r²SCAN+rVV10 gives AgBiRuO4 (P-1) a total spin moment of 0.13 μB/formula unit.

HSE gives Bi2Mn3InO11 (Pn-3) (remark: the magnetic order is undecided) a total spin moment per formula unit of 8.00 μB.

r²SCAN+rVV10 predicts that RbEuSb (P4/nmm) has a net moment per formula unit of 7.00 μB.

HSE predicts that Ba4Nb2O9 (P321) has a total spin moment per formula unit of 0.00 μB.

rev-vdW-DF2 gives BiS2 (C2/m) a total magnetic moment of 0.00 μB/formula unit.

HSE predicts that SmCrTeO6 (P-31c) (remark: 4f moments left out) has a magnetic moment of 0.00 μB per formula unit.

r²SCAN gives Ti3VC4 (Pm-3m) a magnetic moment per formula unit of 0.00 μB.

r²SCAN predicts that LiLa4Ni (F-43m) has a magnetic moment per formula unit of 0.16 μB.